{"formula": "rock-salt AlSb", "xc": "DFT (PBEsol)", "unit cell volume [Å³]": 185.0, "number of atoms in the cell": 8}